Simulation summary

At the r2SCAN+rVV10 level, Cs<sub>2</sub>CuCl<sub>3</sub>F (space group #71) shows a total magnetic moment of 0.00 μB/formula unit.

At the PBEsol level, Mn<sub>3</sub>NiN (space group #115) shows a net magnetic moment of 0.01 μB per formula unit.

According to r2SCAN, Rb2CeO3 (space group C2/m) has a magnetic moment per formula unit of 0.00 μB.

At the r2SCAN level, Na<sub>2</sub>WO<sub>4</sub> (space group #15) shows a net moment of 0.00 μB/formula unit.

According to r2SCAN, FeNi<sub>2</sub>Si<sub>3</sub> (space group #164) has a magnetic moment of 0.00 μB per formula unit.

At the r2SCAN level, HgTaS2 (space group P-6m2) shows a magnetic moment of 0.00 μB per formula unit.

At the r2SCAN level, Ni6AlGe (space group P4/mmm) shows a total spin moment of 1.29 μB per formula unit.

At the r2SCAN level, ZnSnP<sub>2</sub> (space group #112) shows a total magnetic moment of 0.00 μB per formula unit.

At the PBE level, CaSO4 (space group P6222) shows a total magnetic moment per formula unit of 0.00 μB.

At the HSE06 level, Ba<sub>2</sub>CoZnO<sub>2</sub>S<sub>2</sub> (space group #156) (remark: another spin order may be lower) shows a net magnetisation per formula unit of 3.00 μ_B.

According to PBEsol, Mn<sub>4</sub>GaPb<sub>3</sub> (space group #146) (remark: another spin order may be lower) has a total magnetization of 10.77 μB per formula unit.

At the r2SCAN level, Zn<sub>14</sub>As<sub>2</sub>S<sub>17</sub> (space group #8) shows a net magnetisation per formula unit of 0.00 μ_B.

According to r2SCAN+rVV10, K<sub>4</sub>PdSe<sub>5</sub> (space group #51) has a net magnetic moment of 0.00 μB/formula unit.

At the r2SCAN+rVV10 level, Hf<sub>3</sub>C<sub>2</sub>N (space group #164) shows a total magnetization of 0.00 μB per formula unit.

According to r2SCAN, V<sub>3</sub>WAl<sub>2</sub>C<sub>2</sub> (space group #156) has a magnetic moment per formula unit of 0.00 μB.

At the r2SCAN level, Hf<sub>5</sub>Nb<sub>3</sub> (space group #51) shows a net magnetic moment of 0.00 μB/formula unit.